Task: estimate the r2SCAN+U result for WCrO$_4$ [No. 7].
Answer: energy above hull 47 meV/atom and density 7.82 g/cm³